When Pt<sub>5</sub>IrTi<sub>6</sub> (C2/m) is calculated with r²SCAN, the mean Bader atomic volume of titanium is 9.7 Å³, the mean Bader atomic volume of iridium is 21.0 Å³ and the mean Bader atomic volume of platinum is 20.9 Å³.
We ran r2SCAN+rVV10 on C6H9IS3 (P-1) and found that its mean Bader atomic volume of carbon is 11.4 Å³, its mean Bader atomic volume of hydrogen is 6.3 Å³, its mean Bader atomic volume of sulfur is 25.3 Å³ and its mean Bader atomic volume of iodine is 52.8 Å³.
When inverse perovskite InNPr3 is calculated with r2SCAN+rVV10, the mean Bader atomic volume of praseodymium is 23.7 Å³, the mean Bader atomic volume of indium is 43.3 Å³ and the mean Bader atomic volume of nitrogen is 15.2 Å³.
We ran r²SCAN on SnRhHf (P-62m) and found that its mean Bader atomic volume of hafnium is 14.4 Å³, its mean Bader atomic volume of rhodium is 21.5 Å³ and its mean Bader atomic volume of tin is 20.2 Å³.